DFT results

Rb2PtC2 [P-3m1, No. 164] was studied in WC, where its calculated min. direct gap equals 1.113 eV.